Q: What does r2SCAN+rVV10 give for AuTe₂F (Cm)?
A: The Re ε_r at 633 nm wavelength is 9.9 and the ε_2 at 633 nm is 14.

Q: What does DFT (r2SCAN) give for La₂Zn₅Ge (Cmcm)?
A: The Re ε_r at 633 nm wavelength is 1.2 and the ε_2 at 633 nm is 24.

Q: What does r2SCAN+rVV10 give for La₄SnPTe₂ (P2/m)?
A: The Re ε_r at 633 nm wavelength is 6.3 and the ε_2 at 633 nm is 6.4.